Computed values

[r²SCAN] TiPdZn (Ama2): Bader partial charge averaged over Ti sites = 1.32 e, Bader partial charge averaged over Pd sites = -1.07 e, Bader partial charge averaged over Zn sites = -0.25 e
[r²SCAN] BaRhNbO6 (C2): Bader partial charge averaged over Ba sites = 1.70 e, Bader partial charge averaged over Rh sites = 1.82 e, Bader partial charge averaged over Nb sites = 2.81 e, Bader partial charge averaged over O sites = -1.06 e
[r²SCAN] YBe2B4O8(BO3) (Pna2_1): Bader partial charge averaged over Y sites = 2.35 e, Bader partial charge averaged over Be sites = 1.76 e, Bader partial charge averaged over B sites = 2.43 e, Bader partial charge averaged over O sites = -1.64 e
[r2SCAN+rVV10] BaSrPt2As2 (P-3m1): Bader partial charge averaged over Ba sites = 1.33 e, Bader partial charge averaged over Sr sites = 1.45 e, Bader partial charge averaged over Pt sites = -0.90 e, Bader partial charge averaged over As sites = -0.49 e
[r²SCAN] La5Al2Sb (I4/mcm): Bader partial charge averaged over La sites = 0.97 e, Bader partial charge averaged over Al sites = -1.50 e, Bader partial charge averaged over Sb sites = -1.84 e
[r²SCAN] Sc3Cu4Ga2 (P-3m1): Bader partial charge averaged over Sc sites = 1.44 e, Bader partial charge averaged over Cu sites = -0.78 e, Bader partial charge averaged over Ga sites = -0.59 e
[r²SCAN] La2YAgS5 (Cmc2_1): Bader partial charge averaged over Ag sites = 0.32 e, Bader partial charge averaged over La sites = 1.93 e, Bader partial charge averaged over Y sites = 2.01 e, Bader partial charge averaged over S sites = -1.24 e
[r²SCAN] Ti4AgBi (Cmmm): Bader partial charge averaged over Ti sites = 0.57 e, Bader partial charge averaged over Ag sites = -1.09 e, Bader partial charge averaged over Bi sites = -1.19 e
[r²SCAN] La3N2Se (Cmcm): Bader partial charge averaged over La sites = 1.66 e, Bader partial charge averaged over N sites = -1.74 e, Bader partial charge averaged over Se sites = -1.48 e
[r²SCAN] Sc2IrZn (P4/mmm): Bader partial charge averaged over Sc sites = 1.56 e, Bader partial charge averaged over Ir sites = -1.96 e, Bader partial charge averaged over Zn sites = -1.16 e
[r²SCAN] Zr3Ru3SiP2 (P-62m): Bader partial charge averaged over Zr sites = 1.66 e, Bader partial charge averaged over Ru sites = -0.73 e, Bader partial charge averaged over Si sites = -0.01 e, Bader partial charge averaged over P sites = -1.38 e
[r2SCAN+rVV10] SmOI (P4/nmm): Bader partial charge averaged over Sm sites = 2.10 e, Bader partial charge averaged over O sites = -1.39 e, Bader partial charge averaged over I sites = -0.71 e
[r²SCAN] perovskite KMgH3: Bader partial charge averaged over K sites = 0.78 e, Bader partial charge averaged over Mg sites = 1.66 e, Bader partial charge averaged over H sites = -0.81 e
[r2SCAN+rVV10] C26H38Cl2N2O4Ru2 (P-1): Bader partial charge averaged over N sites = -0.89 e, Bader partial charge averaged over H sites = 0.05 e, Bader partial charge averaged over Ru sites = 1.11 e, Bader partial charge averaged over C sites = 0.15 e, Bader partial charge averaged over O sites = -1.18 e, Bader partial charge averaged over Cl sites = -0.64 e
[r²SCAN] Ti4WBi2 (I4/mcm): Bader partial charge averaged over Ti sites = 1.11 e, Bader partial charge averaged over W sites = -1.99 e, Bader partial charge averaged over Bi sites = -1.22 e
[r2SCAN+rVV10] KN2SO2F5 (P2_1/m): Bader partial charge averaged over K sites = 0.91 e, Bader partial charge averaged over N sites = 0.05 e, Bader partial charge averaged over S sites = 3.58 e, Bader partial charge averaged over O sites = -0.58 e, Bader partial charge averaged over F sites = -0.69 e
[r2SCAN+rVV10] C16H16N4O (P-1): Bader partial charge averaged over C sites = 0.26 e, Bader partial charge averaged over H sites = 0.10 e, Bader partial charge averaged over O sites = -1.28 e, Bader partial charge averaged over N sites = -1.12 e
[r²SCAN] MgPdGa (P-6m2): Bader partial charge averaged over Mg sites = 1.60 e, Bader partial charge averaged over Pd sites = -1.30 e, Bader partial charge averaged over Ga sites = -0.31 e
[r2SCAN+rVV10] Y4P2Te (R-3m): Bader partial charge averaged over Y sites = 1.40 e, Bader partial charge averaged over P sites = -2.11 e, Bader partial charge averaged over Te sites = -1.39 e
[r²SCAN] SrHfO3 (P4mm): Bader partial charge averaged over Sr sites = 1.64 e, Bader partial charge averaged over Hf sites = 2.69 e, Bader partial charge averaged over O sites = -1.44 e
[r²SCAN] LiIr3 (Imm2): Bader partial charge averaged over Li sites = 0.85 e, Bader partial charge averaged over Ir sites = -0.28 e
[r²SCAN] TiPdPtCu (I-4m2): Bader partial charge averaged over Ti sites = 1.60 e, Bader partial charge averaged over Pd sites = -0.55 e, Bader partial charge averaged over Pt sites = -1.08 e, Bader partial charge averaged over Cu sites = 0.03 e
[r²SCAN] Ni3IrCu2 (Fddd): Bader partial charge averaged over Ni sites = 0.11 e, Bader partial charge averaged over Ir sites = -0.59 e, Bader partial charge averaged over Cu sites = 0.12 e
[r2SCAN+rVV10] CsKYb2P2 (P4mm): Bader partial charge averaged over Cs sites = 0.63 e, Bader partial charge averaged over K sites = 0.74 e, Bader partial charge averaged over Yb sites = 1.32 e, Bader partial charge averaged over P sites = -2.00 e
[r²SCAN] Hf3Co2Ga4 (P-6): Bader partial charge averaged over Hf sites = 1.51 e, Bader partial charge averaged over Co sites = -1.21 e, Bader partial charge averaged over Ga sites = -0.53 e
[r²SCAN] Zn3P2 (Ia-3): Bader partial charge averaged over Zn sites = 0.70 e, Bader partial charge averaged over P sites = -1.05 e
[r2SCAN+rVV10] C8H8O4F2 (P-1): Bader partial charge averaged over C sites = 0.66 e, Bader partial charge averaged over H sites = 0.10 e, Bader partial charge averaged over O sites = -1.18 e, Bader partial charge averaged over F sites = -0.68 e
[r²SCAN] MgTiPd2Sb2 (I-42d): Bader partial charge averaged over Mg sites = 1.63 e, Bader partial charge averaged over Ti sites = 1.49 e, Bader partial charge averaged over Pd sites = -1.21 e, Bader partial charge averaged over Sb sites = -0.35 e
[r²SCAN] PbIr2O6 (P-31m): Bader partial charge averaged over Pb sites = 1.61 e, Bader partial charge averaged over Ir sites = 2.00 e, Bader partial charge averaged over O sites = -0.93 e
[r2SCAN+rVV10] USe2Cl2 (C2/m): Bader partial charge averaged over U sites = 2.14 e, Bader partial charge averaged over Se sites = -0.42 e, Bader partial charge averaged over Cl sites = -0.65 e
[r²SCAN] Y3NiPt2Pb3 (P-62m): Bader partial charge averaged over Y sites = 1.73 e, Bader partial charge averaged over Ni sites = -0.56 e, Bader partial charge averaged over Pt sites = -1.76 e, Bader partial charge averaged over Pb sites = -0.37 e
[r2SCAN+U] KVP2O7 (P2_1/c): Bader partial charge averaged over K sites = 0.90 e, Bader partial charge averaged over V sites = 2.08 e, Bader partial charge averaged over P sites = 3.88 e, Bader partial charge averaged over O sites = -1.54 e